DFT results

At the r2SCAN+rVV10 level, Y3TeSe2 (P-3m1, trigonal) shows a total DOS at the Fermi energy calculated with SOC of 0.51 per eV per atom.
According to DFT-r2SCAN, Y3MgIr8 (R3m, rhombohedral) has a total DOS at the Fermi energy calculated with SOC of 0.81 per eV per atom and a cohesive energy including spin-orbit coupling of 6.16 eV atom⁻¹.